DFT results

K$_{2}$AuBi [Cmcm] | r²SCAN | cell volume (16 atoms) 567.0 Å³